Q: What does r2SCAN give for AsAuSi (space group C2, no. 5)?
A: The per-axis rms displacement of Au atoms from equilibrium at 0 K is 0.032 Å, the per-axis rms displacement of Si atoms from equilibrium at 0 K is 0.047 Å and the per-axis rms displacement of As atoms from equilibrium at 0 K is 0.038 Å.

Q: What does r2SCAN give for IrO<sub>8</sub>Ru<sub>3</sub> (space group Immm, no. 71)?
A: The per-axis rms displacement of Ru atoms from equilibrium at 0 K is 0.028 Å, the per-axis rms displacement of Ir atoms from equilibrium at 0 K is 0.023 Å and the per-axis rms displacement of O atoms from equilibrium at 0 K is 0.049 Å.

Q: What does r2SCAN+rVV10 give for AsCa<sub>4</sub>NTe (space group Cmcm, no. 63)?
A: The per-axis rms displacement of Ca atoms from equilibrium at 0 K is 0.055 Å, the per-axis rms displacement of As atoms from equilibrium at 0 K is 0.046 Å, the per-axis rms displacement of N atoms from equilibrium at 0 K is 0.058 Å and the per-axis rms displacement of Te atoms from equilibrium at 0 K is 0.039 Å.

Task: estimate the r2SCAN result for AlCuS<sub>4</sub>Zn<sub>2</sub> (space group I-42m, no. 121).
Answer: per-axis rms displacement of Cu atoms from equilibrium at 0 K 0.053 Å, per-axis rms displacement of Zn atoms from equilibrium at 0 K 0.047 Å, per-axis rms displacement of Al atoms from equilibrium at 0 K 0.051 Å and per-axis rms displacement of S atoms from equilibrium at 0 K 0.049 Å

Q: What does r2SCAN give for Ba<sub>2</sub>O<sub>32</sub>Ta<sub>15</sub> (space group R-3, no. 148)?
A: The per-axis rms displacement of Ba atoms from equilibrium at 0 K is 0.044 Å, the per-axis rms displacement of Ta atoms from equilibrium at 0 K is 0.027 Å and the per-axis rms displacement of O atoms from equilibrium at 0 K is 0.054 Å.

Task: estimate the r2SCAN result for Ruddlesden-Popper barium orthostannate.
Answer: per-axis rms displacement of Ba atoms from equilibrium at 0 K 0.036 Å, per-axis rms displacement of Sn atoms from equilibrium at 0 K 0.029 Å and per-axis rms displacement of O atoms from equilibrium at 0 K 0.062 Å

Q: What does r2SCAN+rVV10 give for Ga<sub>2</sub>S<sub>2</sub>Se (space group I4<sub>1</sub>md, no. 109)?
A: The per-axis rms displacement of Ga atoms from equilibrium at 0 K is 0.045 Å, the per-axis rms displacement of Se atoms from equilibrium at 0 K is 0.052 Å and the per-axis rms displacement of S atoms from equilibrium at 0 K is 0.051 Å.

Task: estimate the r2SCAN result for CuS<sub>2</sub>Sc (space group C2/m, no. 12).
Answer: per-axis rms displacement of Cu atoms from equilibrium at 0 K 0.051 Å, per-axis rms displacement of Sc atoms from equilibrium at 0 K 0.047 Å and per-axis rms displacement of S atoms from equilibrium at 0 K 0.049 Å

Q: What does r2SCAN+U give for double perovskite Ca2FeOsO6 (space group P21/c)?
A: The per-axis rms displacement of Ca atoms from equilibrium at 0 K is 0.048 Å, the per-axis rms displacement of Fe atoms from equilibrium at 0 K is 0.039 Å, the per-axis rms displacement of Os atoms from equilibrium at 0 K is 0.025 Å and the per-axis rms displacement of O atoms from equilibrium at 0 K is 0.056 Å.

Task: estimate the r2SCAN result for BaO<sub>8</sub>Si<sub>3</sub>Zn (space group P-1, no. 2).
Answer: per-axis rms displacement of Ba atoms from equilibrium at 0 K 0.041 Å, per-axis rms displacement of Zn atoms from equilibrium at 0 K 0.043 Å, per-axis rms displacement of Si atoms from equilibrium at 0 K 0.042 Å and per-axis rms displacement of O atoms from equilibrium at 0 K 0.062 Å

Task: estimate the r2SCAN+U result for FeNa<sub>4</sub>O<sub>3</sub> (space group Cc, no. 9).
Answer: per-axis rms displacement of Na atoms from equilibrium at 0 K 0.067 Å, per-axis rms displacement of Fe atoms from equilibrium at 0 K 0.046 Å and per-axis rms displacement of O atoms from equilibrium at 0 K 0.063 Å

Q: What does r2SCAN give for lithium pyroarsenate (space group P-1, no. 2)?
A: The per-axis rms displacement of Li atoms from equilibrium at 0 K is 0.081 Å, the per-axis rms displacement of As atoms from equilibrium at 0 K is 0.037 Å and the per-axis rms displacement of O atoms from equilibrium at 0 K is 0.060 Å.

Task: estimate the r2SCAN result for Sr5(PO4)3F (space group P63/m).
Answer: per-axis rms displacement of Sr atoms from equilibrium at 0 K 0.041 Å, per-axis rms displacement of P atoms from equilibrium at 0 K 0.041 Å, per-axis rms displacement of O atoms from equilibrium at 0 K 0.062 Å and per-axis rms displacement of F atoms from equilibrium at 0 K 0.075 Å

Task: estimate the r2SCAN+rVV10 result for orthorhombic palladium disulfide.
Answer: per-axis rms displacement of Pd atoms from equilibrium at 0 K 0.040 Å and per-axis rms displacement of S atoms from equilibrium at 0 K 0.050 Å

Q: What does r2SCAN give for Ba<sub>3</sub>O<sub>9</sub>Ru<sub>2</sub>Sr (space group P-3m1, no. 164)?
A: The per-axis rms displacement of Ba atoms from equilibrium at 0 K is 0.039 Å, the per-axis rms displacement of Sr atoms from equilibrium at 0 K is 0.035 Å, the per-axis rms displacement of Ru atoms from equilibrium at 0 K is 0.030 Å and the per-axis rms displacement of O atoms from equilibrium at 0 K is 0.064 Å.

Q: What does r2SCAN give for Cu<sub>2</sub>MgSe<sub>4</sub>Si (space group Pmn2<sub>1</sub>, no. 31)?
A: The per-axis rms displacement of Cu atoms from equilibrium at 0 K is 0.054 Å, the per-axis rms displacement of Mg atoms from equilibrium at 0 K is 0.062 Å, the per-axis rms displacement of Si atoms from equilibrium at 0 K is 0.048 Å and the per-axis rms displacement of Se atoms from equilibrium at 0 K is 0.043 Å.

Task: estimate the r2SCAN+rVV10 result for La2YScSe6 (space group P21/c).
Answer: per-axis rms displacement of La atoms from equilibrium at 0 K 0.040 Å, per-axis rms displacement of Y atoms from equilibrium at 0 K 0.040 Å, per-axis rms displacement of Sc atoms from equilibrium at 0 K 0.047 Å and per-axis rms displacement of Se atoms from equilibrium at 0 K 0.045 Å

Q: What does r2SCAN give for orthorhombic zinc monoarsenide?
A: The per-axis rms displacement of Zn atoms from equilibrium at 0 K is 0.049 Å and the per-axis rms displacement of As atoms from equilibrium at 0 K is 0.041 Å.

Q: What does r2SCAN+U give for AlGa<sub>2</sub>O<sub>6</sub>V (space group C2/c, no. 15)?
A: The per-axis rms displacement of Ga atoms from equilibrium at 0 K is 0.035 Å, the per-axis rms displacement of Al atoms from equilibrium at 0 K is 0.043 Å, the per-axis rms displacement of V atoms from equilibrium at 0 K is 0.037 Å and the per-axis rms displacement of O atoms from equilibrium at 0 K is 0.051 Å.

Task: estimate the r2SCAN+U result for potassium tetrafluorocobaltate(II) (space group C2/m, no. 12).
Answer: per-axis rms displacement of K atoms from equilibrium at 0 K 0.061 Å, per-axis rms displacement of Co atoms from equilibrium at 0 K 0.041 Å and per-axis rms displacement of F atoms from equilibrium at 0 K 0.071 Å

Task: estimate the r2SCAN result for LaLiS<sub>2</sub> (space group P2<sub>1</sub>/c, no. 14).
Answer: per-axis rms displacement of Li atoms from equilibrium at 0 K 0.097 Å, per-axis rms displacement of La atoms from equilibrium at 0 K 0.036 Å and per-axis rms displacement of S atoms from equilibrium at 0 K 0.054 Å

Q: What does r2SCAN give for Cu6ZrWS8 (space group F-43m)?
A: The per-axis rms displacement of Cu atoms from equilibrium at 0 K is 0.052 Å, the per-axis rms displacement of Zr atoms from equilibrium at 0 K is 0.035 Å, the per-axis rms displacement of W atoms from equilibrium at 0 K is 0.030 Å and the per-axis rms displacement of S atoms from equilibrium at 0 K is 0.051 Å.

Q: What does r2SCAN+rVV10 give for SSe<sub>4</sub>Sr<sub>5</sub> (space group I4/mmm, no. 139)?
A: The per-axis rms displacement of Sr atoms from equilibrium at 0 K is 0.043 Å, the per-axis rms displacement of Se atoms from equilibrium at 0 K is 0.043 Å and the per-axis rms displacement of S atoms from equilibrium at 0 K is 0.056 Å.

Task: estimate the r2SCAN result for lanthanum yttrium oxide (space group Ibca, no. 73).
Answer: per-axis rms displacement of La atoms from equilibrium at 0 K 0.033 Å, per-axis rms displacement of Y atoms from equilibrium at 0 K 0.035 Å and per-axis rms displacement of O atoms from equilibrium at 0 K 0.058 Å

Q: What does r2SCAN+U give for Rb2Ni(SO4)2·6H2O (space group P21/c)?
A: The per-axis rms displacement of Rb atoms from equilibrium at 0 K is 0.057 Å, the per-axis rms displacement of Ni atoms from equilibrium at 0 K is 0.048 Å, the per-axis rms displacement of H atoms from equilibrium at 0 K is 0.135 Å, the per-axis rms displacement of S atoms from equilibrium at 0 K is 0.050 Å and the per-axis rms displacement of O atoms from equilibrium at 0 K is 0.072 Å.

Task: estimate the r2SCAN result for S-phase Al<sub>2</sub>CuMg.
Answer: per-axis rms displacement of Mg atoms from equilibrium at 0 K 0.063 Å, per-axis rms displacement of Cu atoms from equilibrium at 0 K 0.043 Å and per-axis rms displacement of Al atoms from equilibrium at 0 K 0.053 Å

Q: What does r2SCAN+rVV10 give for BiPo<sub>2</sub>Tl (space group R-3m, no. 166)?
A: The per-axis rms displacement of Tl atoms from equilibrium at 0 K is 0.046 Å, the per-axis rms displacement of Bi atoms from equilibrium at 0 K is 0.040 Å and the per-axis rms displacement of Po atoms from equilibrium at 0 K is 0.037 Å.

Q: What does r2SCAN give for MgS<sub>2</sub>Zn (space group P-4m2, no. 115)?
A: The per-axis rms displacement of Mg atoms from equilibrium at 0 K is 0.059 Å, the per-axis rms displacement of Zn atoms from equilibrium at 0 K is 0.048 Å and the per-axis rms displacement of S atoms from equilibrium at 0 K is 0.052 Å.

Q: What does r2SCAN give for CuZr<sub>2</sub> (space group I4/mmm, no. 139)?
A: The per-axis rms displacement of Zr atoms from equilibrium at 0 K is 0.038 Å and the per-axis rms displacement of Cu atoms from equilibrium at 0 K is 0.055 Å.

Q: What does r2SCAN give for niobium sesquioxide (space group C2/c, no. 15)?
A: The per-axis rms displacement of Nb atoms from equilibrium at 0 K is 0.030 Å and the per-axis rms displacement of O atoms from equilibrium at 0 K is 0.051 Å.

Task: estimate the r2SCAN result for Ba<sub>2</sub>O<sub>10</sub>Ru<sub>3</sub> (space group C2/m, no. 12).
Answer: per-axis rms displacement of Ba atoms from equilibrium at 0 K 0.038 Å, per-axis rms displacement of Ru atoms from equilibrium at 0 K 0.031 Å and per-axis rms displacement of O atoms from equilibrium at 0 K 0.059 Å

Q: What does r2SCAN give for cubic perovskite lithium barium hydride?
A: The per-axis rms displacement of Li atoms from equilibrium at 0 K is 0.087 Å, the per-axis rms displacement of Ba atoms from equilibrium at 0 K is 0.038 Å and the per-axis rms displacement of H atoms from equilibrium at 0 K is 0.150 Å.